Q: What does r2SCAN+rVV10 give for MnSb4Se7 [Cm]?
A: The volume is 26.9 Å³ per atom.

Q: What does DFT (r2SCAN) give for Mg3Au2In [P4/mmm]?
A: The formation energy is -0.46 eV per atom.

Task: estimate the mBEEF result for an atomically thin sheet of Hf2SnSe6 [C2/m] (1-layer).
Answer: surface electron affinity 5.49 eV

Task: estimate the DFT (r2SCAN) result for Ti2P [P-62m].
Answer: volume 14.7 Å³ per atom